Calculated properties

## GeXe15N16H16O48F32 (No. 8)
r2SCAN+D4 results
unit cell volume (256 atoms): 3712 Å³

## B2 ScAg (No. 221)
PBEsol results
unit cell volume: 38.71 Å³
number of atoms in the cell: 2

## RbY2Ti2TaO10 (P21/c)
r2SCAN results
unit cell volume (32 atoms): 444.5 Å³

## orthorhombic VCaO3 (No. 62)
r2SCAN+U results
unit cell volume: 215.6 Å³
number of atoms in the cell: 20